First-principles data

Task: estimate the r2SCAN result for GaSbO4 (gallium antimonate) (space group I4_1md).
Answer: cell volume (24 atoms) 258.0 Å³

Task: estimate the LAK result for wurtzite MgTe (space group P63mc).
Answer: cell volume 138.7 Å³ and number of atoms in the cell 4

Task: estimate the r2SCAN result for Zr2AgGa (space group P4/mmm).
Answer: cell volume 76.46 Å³, number of formula units Z 1 and volume per atom 19.11 Å³

Task: estimate the MACE-MPA-0 (machine-learned potential) result for Ag2Te (space group I4/mmm).
Answer: cell volume 152.2 Å³ and number of atoms in the cell 6

Task: estimate the PET-MAD-S 1.6+D3(BJ) (machine-learned potential) result for ZnGeN2 (space group R3m).
Answer: cell volume (hexagonal axes, 12 atoms) 136.7 Å³

Q: What does MACE-MPA-0 (machine-learned potential) give for Co2HfSi2 (space group I4/mmm)?
A: The cell volume is 134.9 Å³ and the number of atoms in the cell is 10.

Task: estimate the PET-MAD-S 1.6 (machine-learned potential) result for LaRuPb (space group P4/nmm).
Answer: cell volume 155.5 Å³ and number of formula units Z 2

Task: estimate the r2SCAN result for Mo4Al3Ge5 (space group Pm).
Answer: cell volume (Z = 1) 189.4 Å³ and volume per atom 15.78 Å³

Q: What does r2SCAN give for Co7Al3 (space group P4/mmm)?
A: The cell volume (10 atoms) is 112.6 Å³.

Q: What does r2SCAN give for Cu2ScAlO4 (space group P-3m1)?
A: The cell volume is 90.48 Å³ and the number of atoms in the cell is 8.

Task: estimate the r2SCAN result for Sr2Au3Sn (space group R-3m).
Answer: cell volume (hexagonal axes, Z = 3) 434.6 Å³ and volume per atom 24.15 Å³

Q: What does r2SCAN+U give for TlFeBr3 (space group Pnma)?
A: The cell volume is 572.2 Å³, the number of atoms in the cell is 20 and the volume per atom is 28.61 Å³.

Q: What does r2SCAN+rVV10 give for BiThTe2 (space group P-3m1)?
A: The cell volume is 313.3 Å³ and the number of atoms in the cell is 8.

Q: What does SevenNet-l3i5 (machine-learned potential) give for LaScAl2O6 (space group Imm2)?
A: The cell volume is 210.2 Å³ and the number of formula units Z is 2.

Q: What does MS0 give for YZrGe (space group P4/nmm)?
A: The cell volume (Z = 2) is 138.9 Å³.

Q: What does vdW-DF3-opt2 give for Pd5Te (space group C2/m)?
A: The cell volume (12 atoms) is 193.1 Å³.

Task: estimate the r2SCAN result for LaY2Co4Pb2 (space group C2/m).
Answer: cell volume 385.1 Å³ and number of formula units Z 2

Q: What does r2SCAN give for MgTcO3 (space group R-3)?
A: The cell volume (hexagonal axes, Z = 6) is 320.4 Å³ and the volume per atom is 10.68 Å³.

Task: estimate the HSE06 result for RbCN (space group Pmmn).
Answer: cell volume 161.2 Å³ and number of formula units Z 2

Q: What does r2SCANh give for Ba3Cr2O8 (barium chromate(V)) (space group R-3m)?
A: The cell volume (hexagonal axes, Z = 3) is 608.8 Å³.

Q: What does BEEF-vdW give for TaBSe (space group R-3m)?
A: The cell volume (hexagonal axes) is 285.5 Å³ and the number of atoms in the cell is 18.

Q: What does MACE-MPA-0 (machine-learned potential) give for ZnSiBi2 (space group P4/mmm)?
A: The cell volume is 97.16 Å³, the number of atoms in the cell is 4 and the volume per atom is 24.29 Å³.

Q: What does Stillinger-Weber (force field) give for CdZn3Se3Te (space group Pmm2)?
A: The cell volume is 203.1 Å³ and the number of atoms in the cell is 8.

Q: What does MACE-MPA-0+D3(BJ) (machine-learned potential) give for HfSnO4 (space group I4_1/amd)?
A: The cell volume is 317.2 Å³, the number of formula units Z is 4 and the volume per atom is 13.22 Å³.

Q: What does optB88-vdW give for B1 zirconium carbide?
A: The cell volume is 104.0 Å³ and the number of formula units Z is 4.

Q: What does EAM (force field) give for Co2PtNi2 (space group C2/m)?
A: The cell volume (10 atoms) is 114.9 Å³ and the volume per atom is 11.49 Å³.

Q: What does PBE give for CaTe2O5 (space group P2_1/c)?
A: The cell volume is 581.1 Å³ and the number of atoms in the cell is 32.

Q: What does r2SCAN give for Co6Fe3Ge3O16 (space group P1)?
A: The cell volume is 289.0 Å³ and the number of atoms in the cell is 28.

Q: What does r2SCAN give for Mn3Ru4Al (space group Pmmm)?
A: The cell volume (8 atoms) is 106.6 Å³ and the volume per atom is 13.33 Å³.

Q: What does rev-vdW-DF2 give for Cl (space group Fmmm)?
A: The cell volume is 226.5 Å³ and the number of atoms in the cell is 8.

Q: What does r2SCAN+rVV10 give for Cs2Ga6Ge3Te14 (space group P-3m1)?
A: The cell volume is 848.5 Å³, the number of atoms in the cell is 25 and the volume per atom is 33.94 Å³.

Q: What does r2SCAN give for CeB6 (cerium hexaboride) (space group Pm-3m)?
A: The cell volume is 69.70 Å³, the number of formula units Z is 1 and the volume per atom is 9.957 Å³.